DFT results

Calculations on Al2Sr3As4 (space group C2/c, #15) with r²SCAN with spin–orbit coupling yield an intrinsic σ/τ along the most conductive axis at 900 K of 0.00095 ×10¹⁸ per Ω m s, an undoped electrical conductivity normalised by relaxation time τ (second principal axis, 900 K) of 0.00047 ×10¹⁸ per Ω m s and an intrinsic conductivity per relaxation time σ/τ at 900 K along the least conductive axis of 0.00030 ×10¹⁸ per Ω m s.
Calculations on Al3CoHf2 (space group P6_3/mmc, #194) with MACE-MPA-0 (machine-learned potential) yield a polycrystalline shear modulus in the Voigt-Reuss-Hill approximation of 75.09 GPa, a VRH-averaged elastic modulus E of 189.3 GPa, an elastic stiffness coefficient c11 of 223.5 GPa, an elastic stiffness coefficient c12 of 78.27 GPa, an elastic stiffness coefficient c13 of 89.96 GPa and an elastic stiffness coefficient c33 of 220.9 GPa.
Calculations on AlMn2LaMg (space group I-4m2, #119) with PBEsol+DMFT yield a largest persistent d-electron local moment in the paramagnet of 1.644 μB, a maximum equal-time d-shell moment of 2.505 μB and a quasiparticle mass enhancement factor m*/m_b of 2.950.
With r2SCAN meta-GGA, we obtain for Rh2La3CaSi6 (space group P6/mmm, #191) a ħω_p (intraband, unscreened) of 2.80 eV, an energy of the lowest-lying plasmon of 13.83 eV, a solar absorptance of an opaque sample of 52 %, a luminous transmittance T_lum for a 10 nm thin film of 27 %, a spectral extent of optical hyperbolicity of 0.00 eV and a ⟨ε_2^inter⟩ (800–2500 nm) of 21.
With r²SCAN+rVV10, we obtain for the (010) surface of CaSn2O3 (space group Pnma) (ending in Sn over O) an energy per unit area to cleave the crystal of 25.8 meV/Å^2 and a tensile surface stress τ averaged over in-plane directions of -0.1 N/m.
With PET-MAD-S 1.6+D3(BJ) (machine-learned potential), we obtain for La4TeSe3At4 (space group Cm, #8) a bulk elastic modulus of 17 GPa.
Calculations on monoclinic Al2O3(100) on top of orthorhombic KNbO3(100) with r²SCAN+rVV10 yield a work of separation W_sep of 0.83 J/m2, a smallest cross-interface atomic separation of 1.95 Å and an interfacial dipole of 2.73 eV.
With r²SCAN+rVV10, we obtain for IrNaRb2Cl6 (space group P-3m1, #164) a dE_g/dP of -91.5 meV/GPa, a theoretical band gap volume deformation potential of 1.18 eV, a theoretical dE_g^dir/d ln V of 1.21 eV and a bulk modulus (K) of 12.8 GPa.
Calculations on IrNb3 (space group Pm-3n, #223) (biaxially strained by -0.5% in the (001) plane) with MACE-MPA-0 (machine-learned potential) (remark: without LO-TO splitting) yield a top zone-centre optical mode of 248 cm-1.
Calculations on Ni5Pt2 (space group C2/c) with r2SCAN meta-GGA yield a density ρ of 13.4 g/cm³.
Calculations on SnMnCo2 (space group Fm-3m, #225) with r2SCAN meta-GGA yield a L* value of 75, a color coordinate a* of 0.00, a b* value of -6 and a chroma in the CIE L*a*b* colour space of 6.
With r2SCAN meta-GGA, we obtain for PtCaGe3 (space group I4mm, #107) a bulk elastic modulus of 93 GPa.